DFT results

HSE run on IrPdCuGa (F-43m) (remark: without LO-TO splitting) finished: highest zone-center phonon frequency = 216 cm⁻¹
GGA-PBEsol run on BaCu2As2 (P4/nmm) (remark: without LO-TO splitting) finished: highest zone-center phonon frequency = 197 cm⁻¹
r²SCAN run on RbBiO2 (C2/c) (remark: without LO-TO splitting) finished: highest zone-center phonon frequency = 553 cm⁻¹
r²SCAN+D3(BJ) run on C10H6Cl2N2S2 (P-1), 1 GPa (remark: without LO-TO splitting) finished: highest zone-center phonon frequency = 3228 cm⁻¹
r²SCAN run on NiSi2 (Fm-3m) (remark: without LO-TO splitting) finished: highest zone-center phonon frequency = 338 cm⁻¹
r²SCAN run on Sm3ReO7 (Amm2) (remark: without LO-TO splitting) finished: highest zone-center phonon frequency = 789 cm⁻¹
GFN1-xTB (tight binding) run on In5PAs4 (I-4m2) (remark: without LO-TO splitting) finished: highest zone-center phonon frequency = 335 cm⁻¹
HSE run on barium orthovanadate (R-3m) (remark: without LO-TO splitting) finished: highest zone-center phonon frequency = 899 cm⁻¹
r²SCAN run on ZnP3 (Pmmn) (remark: without LO-TO splitting) finished: highest zone-center phonon frequency = 460 cm⁻¹
MACE-MPA-0 (machine-learned potential) run on Eu3HgSTe3 (R3m) (remark: without LO-TO splitting) finished: highest zone-center phonon frequency = 188 cm⁻¹
HSE run on HfZnCuAl (F-43m) (remark: without LO-TO splitting) finished: highest zone-center phonon frequency = 242 cm⁻¹
r²SCAN run on B1 lutetium monosulfide (remark: without LO-TO splitting) finished: highest zone-center phonon frequency = 281 cm⁻¹